At the DFT-PBEsol level, Lu3ZnC (Pm-3m) shows a largest atomic moment of 0.18 μB, a magnetisation of 0.11 T and a size of the spin polarisation at Fermi level of 52 %. According to r²SCAN+U+rVV10, orthorhombic CoNiCl4 (Imma) has a largest atomic moment of 2.67 μB, a magnetisation of 0.48 T and a lead of parallel spins over the best other order of 1 meV per magnetic atom. According to DFT-r2SCAN, Fe4IrPtSi2 (P-4m2) has a largest atomic moment of 3.06 μB, a magnetisation of 1.28 T, a size of the spin polarisation at Fermi level of 59 % and a lead of parallel spins over the best other order of 163 meV per magnetic atom. At the r²SCAN+U level, monoclinic titanium(III) borate (C2/c) (remark: the magnetic order is undecided) shows a largest atomic moment of 0.75 μB, a magnetisation of 0.25 T and a lead of parallel spins over the best other order of 0.0 meV per magnetic atom.